When hexagonal LiI in No. 186 is calculated with GGA-PBEsol, the E − E_rocksalt is 9.80 meV atom⁻¹.

When galena (PbS) (initial space group Pmmn) is calculated with r2SCAN+SOC, the E − E_rocksalt is -0.75 meV atom⁻¹.

We ran MACE-MPA-0 (machine-learned potential) on NiAs-type MgSe and found that its E − E_rocksalt is 7.01 meV atom⁻¹.

We ran LDA on B3 ZnO and found that its E − E_rocksalt is -113.4 meV atom⁻¹.